Simulation summary

Q: What does HSE06 give for F-43m ZnTe(110) on P-4m2 InGaSb2(112) [zincblende (110)] (remark: not checked against measurements)?
A: The valence-band edge of ZnTe above that of InGaSb2 is -0.80 eV and the conduction-band edge of ZnTe above that of InGaSb2 is 1.13 eV.

Task: estimate the r²SCAN+rVV10 with HSE06 band edges result for the B1 LiF(100)/tetragonal Ba2ZrO4(001) interface.
Answer: valence-band edge of LiF above that of Ba2ZrO4 -3.94 eV and conduction-band edge of LiF above that of Ba2ZrO4 3.30 eV

Task: estimate the r²SCAN+rVV10 with HSE06 band edges result for the hexagonal LaBr3(11-20)/orthorhombic Te2SO7(010) interface.
Answer: valence-band edge of LaBr3 above that of Te2SO7 1.75 eV and conduction-band edge of LaBr3 above that of Te2SO7 1.33 eV

Task: estimate the r²SCAN+rVV10 with HSE06 band edges result for P-31m Li2ZrF6(10-10) on P-3m1 La2O3(0001).
Answer: valence-band edge of Li2ZrF6 above that of La2O3 -4.31 eV and conduction-band edge of Li2ZrF6 above that of La2O3 -0.60 eV